Computed values

monoclinic Ni3Ti2Te3O16 in Cm, no. 8 was studied in r2SCAN+U, where its DOS effective mass md* of the conduction band equals 0.79 m_e, its CB effective density of states at 300 K equals 1.8e+19 per cm³, its separation between the lowest conduction band and the next one of the same spin equals 0.39 eV, its hole effective mass equals 3.6 m_e, its mh* (DOS) equals 6.4 m_e and its NV (300 K) equals 4.1e+20 per cm³.

tetragonal Cs2Rb5O2Br3 in I4/mmm, no. 139 was studied in r2SCAN+rVV10, where its DOS effective mass md* of the conduction band equals 0.39 m_e, its CB effective density of states at 300 K equals 6e+18 per cm³, its energy distance from the lowest conduction band to the next equals 0.66 eV, its hole effective mass equals 1.6 m_e, its mh* (DOS) equals 5.0 m_e and its NV (300 K) equals 2.8e+20 per cm³.

RbSrUBr6 in P-31c was studied in r2SCAN+U, where its DOS effective mass md* of the conduction band equals 10 m_e, its CB effective density of states at 300 K equals 8.2e+20 per cm³, its separation between the lowest conduction band and the next one of the same spin equals 0.00 eV, its energy separation to the opposite-spin conduction band minimum equals 0.36 eV, its mh* (DOS) equals 30 m_e and its NV (300 K) equals 4.2e+21 per cm³.

triclinic C7H12N6 in P-1, no. 2 was studied in r2SCAN+rVV10, where its DOS effective mass md* of the conduction band equals 8.5 m_e, its CB effective density of states at 300 K equals 6.2e+20 per cm³, its energy distance from the lowest conduction band to the next equals 0.16 eV, its hole effective mass equals 5.0 m_e, its mh* (DOS) equals 5.5 m_e and its NV (300 K) equals 3.2e+20 per cm³.

cubic NaSrMnH6 in F-43m, no. 216 was studied in DFT-r2SCAN, where its DOS effective mass md* of the conduction band equals 5.4 m_e, its CB effective density of states at 300 K equals 3.2e+20 per cm³, its separation between the lowest conduction band and the next one of the same spin equals 0.00 eV, its hole effective mass equals 11 m_e, its mh* (DOS) equals 11 m_e and its NV (300 K) equals 9.7e+20 per cm³.

Within DFT-r2SCAN, BaV2O6 in C222 is found to have a DOS effective mass md* of the conduction band of 4.1 m_e, a CB effective density of states at 300 K of 2.1e+20 per cm³, an energy distance from the lowest conduction band to the next of 0.04 eV, a hole effective mass of 3.5 m_e, a mh* (DOS) of 4.3 m_e and a NV (300 K) of 2.2e+20 per cm³.

Within r2SCAN+rVV10, triclinic C16H10Cu3N7S3 in P1, no. 1 is found to have a DOS effective mass md* of the conduction band of 11 m_e, a CB effective density of states at 300 K of 9.8e+20 per cm³, an energy distance from the lowest conduction band to the next of 0.15 eV, a hole effective mass of 1.8 m_e, a mh* (DOS) of 3.1 m_e and a NV (300 K) of 1.3e+20 per cm³.

Within r2SCAN+rVV10, laurionite-type Ba(OH)I is found to have a DOS effective mass md* of the conduction band of 0.78 m_e, a CB effective density of states at 300 K of 1.7e+19 per cm³, an energy distance from the lowest conduction band to the next of 0.03 eV, a hole effective mass of 1.8 m_e, a mh* (DOS) of 4.1 m_e and a NV (300 K) of 2.1e+20 per cm³.

tetragonal K2LiPdF6 in I4/mmm, no. 139 was studied in DFT-r2SCAN, where its DOS effective mass md* of the conduction band equals 3.1 m_e, its CB effective density of states at 300 K equals 1.4e+20 per cm³, its separation between the lowest conduction band and the next one of the same spin equals 0.53 eV, its hole effective mass equals 26 m_e, its mh* (DOS) equals 18 m_e and its NV (300 K) equals 2e+21 per cm³.

Within r2SCAN+rVV10, monoclinic Tl3NdEr2S6 in C2/m, no. 12 is found to have a DOS effective mass md* of the conduction band of 2.8 m_e, a CB effective density of states at 300 K of 1.2e+20 per cm³, an energy distance from the lowest conduction band to the next of 0.01 eV, a hole effective mass of 0.36 m_e, a mh* (DOS) of 0.40 m_e and a NV (300 K) of 6.3e+18 per cm³.

Within DFT-r2SCAN, scheelite-type LuVO4 is found to have a DOS effective mass md* of the conduction band of 2.7 m_e, a CB effective density of states at 300 K of 1.1e+20 per cm³, an energy distance from the lowest conduction band to the next of 0.14 eV, a hole effective mass of 3.2 m_e, a mh* (DOS) of 5.9 m_e and a NV (300 K) of 3.6e+20 per cm³.

monoclinic Mn2Nb2O7 in C2/m, no. 12 was studied in r2SCAN+U, where its DOS effective mass md* of the conduction band equals 3.0 m_e, its CB effective density of states at 300 K equals 1.3e+20 per cm³, its separation between the lowest conduction band and the next one of the same spin equals 0.11 eV, its hole effective mass equals 6.2 m_e, its mh* (DOS) equals 10 m_e and its NV (300 K) equals 8.5e+20 per cm³.

cubic Tl6VBr8 in Fm-3m, no. 225 was studied in r2SCAN+U+rVV10, where its DOS effective mass md* of the conduction band equals 0.31 m_e, its CB effective density of states at 300 K equals 4.3e+18 per cm³, its separation between the lowest conduction band and the next one of the same spin equals 0.37 eV, its hole effective mass equals 1.2 m_e, its mh* (DOS) equals 1.4 m_e and its NV (300 K) equals 4.2e+19 per cm³.

Within DFT-r2SCAN, trigonal Fr2LiMnH6 in P-3m1, no. 164 is found to have a DOS effective mass md* of the conduction band of 1.7 m_e, a CB effective density of states at 300 K of 5.6e+19 per cm³, a separation between the lowest conduction band and the next one of the same spin of 0.08 eV, a mh* (DOS) of 25 m_e, a NV (300 K) of 3.1e+21 per cm³ and a separation of the two highest valence bands in the VBM spin channel of 1.35 eV.

monoclinic LaBiO4 in P2_1/c, no. 14 was studied in DFT-r2SCAN, where its DOS effective mass md* of the conduction band equals 0.60 m_e, its CB effective density of states at 300 K equals 1.2e+19 per cm³, its energy distance from the lowest conduction band to the next equals 1.23 eV, its hole effective mass equals 3.5 m_e, its mh* (DOS) equals 4.7 m_e and its NV (300 K) equals 2.6e+20 per cm³.

orthorhombic Na2TlNbS4 in Fmm2, no. 42 was studied in r2SCAN+rVV10, where its DOS effective mass md* of the conduction band equals 1.6 m_e, its CB effective density of states at 300 K equals 4.9e+19 per cm³, its energy distance from the lowest conduction band to the next equals 0.35 eV, its hole effective mass equals 0.79 m_e, its mh* (DOS) equals 4.0 m_e and its NV (300 K) equals 2e+20 per cm³.